rhombohedral Ta5Cr2 (space group R-3m), -1.5% (0001) biaxial strain / PBEsol+DMFT / electronic heat capacity coefficient γ 21.623 mJ/(mol K²)
Nb3Au (space group Pm-3n) / PBEsol+DMFT / electronic heat capacity coefficient γ 20.592 mJ/(mol K²) [lab value: Sommerfeld coefficient 22.84 mJ/(mol K²) (A15)]
orthorhombic BaCu2SnSe4 (space group Ama2) / r2SCAN+rVV10 / isochoric heat capacity (50 K) 87.2 J/(mol K) / isochoric heat capacity (100 K) 149.6 J/(mol K) / isochoric heat capacity (200 K) 184.0 J/(mol K) / isochoric heat capacity (298 K) 192.0 J/(mol K) / isochoric heat capacity (600 K) 197.6 J/(mol K) / isochoric heat capacity (1000 K) 199.2 J/(mol K)
tetragonal MnRh2Ga3 (space group P4/mmm) / r2SCAN / energy above hull 50 meV/atom / cohesive energy 4.30 eV/atom / states at Fermi level 0.28 per eV per atom / unenhanced Sommerfeld coefficient 3.96 mJ/(mol K²) / density 9.50 g/cm³